Computed values

HfNi15Si4 (space group P4/mmm) by r²SCAN → formation energy -0.43 eV per atom
Cr5Ir (space group P4/mmm, tetragonal) by r²SCAN → N_3d(EF) of Cr in states/(eV·Cr atom) 0.59, N_5d(EF) of Ir in states/(eV·Ir atom) 1.23